DFT results

Q: What does r²SCAN give for Y5Sc5Si6 (space group Amm2)?
A: The E above hull is 9 meV/atom, the atomization energy per atom is 5.09 eV atom⁻¹, the density of states at the Fermi energy is 0.58 per eV per atom, the unrenormalised electronic heat capacity coefficient is 22.1 mJ/(mol K²) and the density is 3.95 g/cm3.

Task: estimate the r2SCAN+rVV10 result for Ba₂Ag₂HfSe₅ (space group C2/m, no. 12).
Answer: isochoric heat capacity CV at T = 50 K 124 J/(mol K), isochoric heat capacity CV at T = 100 K 199 J/(mol K), isochoric heat capacity CV at T = 200 K 235 J/(mol K), isochoric heat capacity CV at T = 298 K 243 J/(mol K), isochoric heat capacity CV at T = 600 K 248 J/(mol K) and isochoric heat capacity CV at T = 1000 K 249 J/(mol K)

Task: estimate the PBEsol+DMFT result for V₃Mo₃Pd₂ (space group R32, no. 155).
Answer: Sommerfeld coefficient 35.536 mJ/(mol K²)

Task: estimate the r²SCAN result for Y₃Mg₃Co (space group Fd3̄m, no. 227).
Answer: E above hull 43 meV/atom, atomization energy per atom 3.25 eV atom⁻¹, density of states at the Fermi energy 0.81 per eV per atom, unrenormalised electronic heat capacity coefficient 13.37 mJ/(mol K²) and density 3.72 g/cm3

Q: What does PBEsol+DMFT give for NiPSiO (space group Pmc21) (on the lattice of MnPSiO)?
A: The Sommerfeld coefficient is 27.100 mJ/(mol K²).

Q: What does r²SCAN give for SrRhSi2 (space group R-3m)?
A: The E above hull is 75 meV/atom, the atomization energy per atom is 4.84 eV atom⁻¹, the density of states at the Fermi energy is 0.61 per eV per atom, the unrenormalised electronic heat capacity coefficient is 5.72 mJ/(mol K²) and the density is 5.09 g/cm3.

Q: What does PBEsol+DMFT give for Ba2CuO3 (space group Immm) (+2.4% uniaxial strain along [010], other dimensions held)?
A: The Sommerfeld coefficient is 1.938 mJ/(mol K²).

Task: estimate the r²SCAN result for VRuIrAl (space group F4̄3m, no. 216).
Answer: E above hull 43 meV/atom, atomization energy per atom 6.16 eV atom⁻¹, density of states at the Fermi energy 0.64 per eV per atom, unrenormalised electronic heat capacity coefficient 6.04 mJ/(mol K²), density 11.44 g/cm3 and heat of formation with spin-orbit effects included -0.732 eV atom⁻¹

Task: estimate the r2SCAN+rVV10 result for CaBiSe2F (space group P4/nmm).
Answer: vibrational contribution to the entropy at 50 K 27.5 J/(mol K), vibrational contribution to the entropy at 100 K 73.5 J/(mol K), vibrational contribution to the entropy at 200 K 143.0 J/(mol K), vibrational contribution to the entropy at 298 K 189.0 J/(mol K), vibrational contribution to the entropy at 600 K 274.0 J/(mol K) and vibrational contribution to the entropy at 1000 K 337.0 J/(mol K)

Task: estimate the r²SCAN result for MgRuAs (space group Pnma, no. 62).
Answer: E above hull 56 meV/atom, atomization energy per atom 4.09 eV atom⁻¹, density of states at the Fermi energy 0.44 per eV per atom, unrenormalised electronic heat capacity coefficient 3.12 mJ/(mol K²) and density 6.89 g/cm3

Task: estimate the r²SCAN result for Y₃CuGa₃Si₂ (space group P6̄2m, no. 189).
Answer: E above hull 120 meV/atom, atomization energy per atom 4.45 eV atom⁻¹, density of states at the Fermi energy 0.35 per eV per atom, unrenormalised electronic heat capacity coefficient 7.47 mJ/(mol K²) and density 5.76 g/cm3

Task: estimate the r²SCAN result for Nb7Zn6 (space group R-3m).
Answer: E above hull 45 meV/atom, atomization energy per atom 4.27 eV atom⁻¹, density of states at the Fermi energy 0.39 per eV per atom, unrenormalised electronic heat capacity coefficient 12.1 mJ/(mol K²) and density 8.35 g/cm3